Ca2HgN (P-3m1), wavelength: 1550, thickness: 10 / PBEsol / absolute reflectance anisotropy between polarizations at 1550 nm: 79 points